DFT results

C2H6ONCl in P21/m | r2SCAN+rVV10 | conventional cell volume: 213.2 Å³ | number of atoms in the cell: 22 | volume per atom: 9.690 Å³
Ca5Cu3 in P4/mmm | r2SCAN | conventional cell volume: 214.4 Å³ | number of formula units Z: 1
Hf2PtNiGe2 in R3m | LDA | conventional cell volume (hexagonal axes, Z = 3): 309.9 Å³
alpha-Sn in Fd-3m | SevenNet-l3i5 (machine-learned potential) | conventional cell volume: 294.6 Å³ | number of atoms in the cell: 8
C14 Laves phase ScTc2 in P63/mmc | r2SCAN | conventional cell volume (Z = 4): 201.2 Å³
CsTi3S6 in P-31m | PBE | conventional cell volume: 267.1 Å³ | number of formula units Z: 1 | volume per atom: 26.71 Å³
HfZrTi2O8 in C222 | PBE | conventional cell volume: 312.9 Å³ | number of formula units Z: 2 | volume per atom: 13.04 Å³
Li2LaBiTe4 in P2/m | HISS+SOC | conventional cell volume: 244.8 Å³ | number of atoms in the cell: 8
Sb9Te in R-3m | r2SCAN+rVV10 | conventional cell volume (hexagonal axes): 3721 Å³ | number of atoms in the cell: 120
Mg2Hg4SeS5 in Cm | HSE06 | conventional cell volume: 608.8 Å³ | number of atoms in the cell: 24 | volume per atom: 25.36 Å³
Ta2VN3 in P-6 | PET-OMAD-S (machine-learned potential) | conventional cell volume: 63.18 Å³ | number of formula units Z: 1 | volume per atom: 10.53 Å³
MoReTe4 in P-6m2 | rev-vdW-DF2 | conventional cell volume (Z = 1): 152.9 Å³ | volume per atom: 25.49 Å³
ZnCo3Fe8O16 in P1 | r2SCAN | conventional cell volume: 292.0 Å³ | number of formula units Z: 1
ZrSn2S5Se in P3m1 | HSE06+D3(BJ) | conventional cell volume: 197.6 Å³ | number of formula units Z: 1 | volume per atom: 21.95 Å³
Co3Pt2Cu3 in P4mm | PBEsol | conventional cell volume: 96.51 Å³ | number of atoms in the cell: 8
TaWAl6 in P4/mmm | PBEsol | conventional cell volume: 121.9 Å³ | number of formula units Z: 1
Mo3S2Se4 in P3m1 | rev-vdW-DF2 | conventional cell volume (Z = 1): 181.8 Å³
PbCdS2O6 in Pm | PBEsol | conventional cell volume (10 atoms): 134.6 Å³
Cs2ZrO(P2O7) in Pnma | r2SCAN | conventional cell volume (52 atoms): 1025 Å³
Na2PmYTe4 in P2/m | r2SCAN+rVV10 | conventional cell volume (Z = 1): 254.2 Å³ | volume per atom: 31.77 Å³
Si2GeC in P-4m2 | PET-OMAD-S (machine-learned potential) | conventional cell volume (4 atoms): 59.88 Å³
chalcopyrite BeSnAs2 | r2SCAN+rVV10 | conventional cell volume: 352.0 Å³ | number of formula units Z: 4
BaPbLaPO6 in F-43m | PBEsol | conventional cell volume: 538.5 Å³ | number of atoms in the cell: 40 | volume per atom: 13.46 Å³
Ag2CdGeS2Te2 in C2 | PET-MAD-S 1.6 (machine-learned potential) | conventional cell volume (Z = 2): 433.5 Å³